GeNZr3 (Cmcm) by DFT (r2SCAN) -> conventional cell volume 337.8 Å³, number of atoms in the cell 20, volume per atom 16.89 Å³
Ca3F8Pb (Cmmm) by DFT (PBEsol) -> conventional cell volume 343.8 Å³, number of atoms in the cell 24
AlBN2 (P3m1) by r2SCAN+rVV10 -> conventional cell volume 146.9 Å³, number of formula units Z 3
CsF5NiRb (Imm2) by DFT (r2SCAN) -> conventional cell volume (16 atoms) 321.0 Å³
Ag3As2K3 (R-3m) by DFT (PBE) -> conventional cell volume (hexagonal axes) 689.8 Å³, number of atoms in the cell 24, volume per atom 28.74 Å³
silver aluminum telluride (AgAlTe2) (P3m1) by DFT (PBEsol) -> conventional cell volume (Z = 1) 121.9 Å³, volume per atom 30.47 Å³
SiP (R-3m) by DFT-LDA -> conventional cell volume (hexagonal axes, 12 atoms) 234.5 Å³, volume per atom 19.54 Å³
chalcopyrite copper gallium diselenide by PBE+U -> conventional cell volume (16 atoms) 367.5 Å³
AlBe2Gd3O8 (P21/c) by DFT (r2SCAN) -> conventional cell volume 591.9 Å³, number of formula units Z 4, volume per atom 10.57 Å³
wurtzite beryllium oxide by DFT (r2SCAN) -> conventional cell volume 27.40 Å³, number of atoms in the cell 4, volume per atom 6.850 Å³
CsF5H4 (Fdd2) by DFT (r2SCAN) -> conventional cell volume 1151 Å³, number of formula units Z 8, volume per atom 14.39 Å³
Rh3YZr2 (P4/mmm) by DFT (r2SCAN) -> conventional cell volume (6 atoms) 111.5 Å³, volume per atom 18.58 Å³
AgPd4Se8 (F-43m) by DFT (r2SCAN) -> conventional cell volume 1197 Å³, number of atoms in the cell 52
ZrNiCuIn (F-43m) by PET-OMat-S (machine-learned potential) -> conventional cell volume 257.2 Å³, number of atoms in the cell 16
B6Cr3Mo2W (C2) by HISS -> conventional cell volume (24 atoms) 218.0 Å³, volume per atom 9.085 Å³
BMoW2 (Cmcm) by DFT (r2SCAN) -> conventional cell volume 212.2 Å³, number of atoms in the cell 16